{"compound": "clinopyroxene ZnSiO₃", "space_group": "C2/c, monoclinic", "system": "interstitial Si (Siᵢ), in the growth environment that most promotes this defect", "method": "r2SCAN with HSE06 band edges", "remark": "further charges may be stable", "formation energy in the +2 charge state with the Fermi level at the valence band maximum [eV]": -1.51, "formation energy in the 0 charge state with the Fermi level at the valence band maximum [eV]": 6.97}
{"compound": "K3LiSi4", "space_group": "Pnma", "system": "(001) surface, ending in 2 K over KSi, from the bulk band edges", "method": "HSE", "surface IP [eV]": 2.70}
{"compound": "HgRb₂SiTe₄", "space_group": "I4̄2m, tetragonal", "method": "HSE", "calculated direct band gap [eV]": 1.72, "calculated E_g^SOC [eV]": 1.28, "calculated E_g^dir (with SOC) [eV]": 1.63}
{"compound": "C₂₀H₁₄Cl₂N₂", "space_group": "P1̄, triclinic", "method": "r2SCAN+rVV10", "V/N [Å^3/atom]": 10.5}
{"compound": "Ag3As11", "space_group": "Cm", "method": "HSE", "calculated direct band gap [eV]": 1.19, "calculated E_g^SOC [eV]": 0.77}
{"compound": "Sc₃NpB₄O₁₂", "space_group": "C2, monoclinic", "method": "r²SCAN", "on-site magnetic moment m_Np [μ_B]": 3.52}
{"compound": "CrMgSe₂", "space_group": "P4/mmm, tetragonal", "system": "300 K", "method": "r²SCAN", "remark": "metallic, and in good metals electrons carry most of the heat; the lattice part leaves out scattering by electrons, so may be too high", "κ_L ∥ a (within one 100 nm grain) [W/(m·K)]": 4.9, "b-axis lattice thermal conductivity of a single 100 nm grain [W/(m·K)]": 4.9, "lattice thermal conductivity along the c axis within a single 100 nm grain [W/(m·K)]": 3.9}
{"compound": "BiMgO3", "space_group": "R3", "method": "r2SCAN+SOC", "remark": "The undoped crystal's own electrons and holes change the coefficient by 10 μV/K or more up to 10¹⁸ per cm³ at 900 K, and the second set's often at heavier doping and lower temperature too. Those values hang on the gap, and on giving electrons and holes the same relaxation time. r2SCAN usually makes a gap too narrow. HSE06 gives these bands a gap of 1.97 eV", "intrinsic Seebeck coefficient at 900 K with DOS scattering [μV K⁻¹]": -584}
{"compound": "BaNb₇O₉(001) (P4/mmm)/Ga₂O₃(100) (C2/m) stack", "method": "r2SCAN+rVV10", "shortest distance across the interface [angstrom]": 2.14, "interface dipole barrier [eV]": -1.01}
{"compound": "La4Ni6Au2SiGe7", "space_group": "I-42m", "method": "TM", "density of states N(E) averaged over approximately E_F ± 0.4 eV [states/eV per atom]": 0.565}
{"compound": "LaCaNa₂F₈", "space_group": "Pmmm, orthorhombic", "method": "r²SCAN", "ΔH_f [eV/atom]": -3.48}
{"compound": "CsAgHfTe3", "space_group": "P21/m", "system": "Co on Hf's site, in the growth that favours it most", "method": "r2SCAN+rVV10 with HSE06 band edges", "remark": "further charges may be stable", "formation energy in the +1 charge state with the Fermi level at the valence band maximum [eV]": 1.94, "formation energy in the 0 charge state with the Fermi level at the valence band maximum [eV]": 1.50, "formation energy in the -1 charge state with the Fermi level at the valence band maximum [eV]": 1.71, "formation energy in the -2 charge state with the Fermi level at the valence band maximum [eV]": 2.24, "formation energy in the -3 charge state with the Fermi level at the valence band maximum [eV]": 3.38}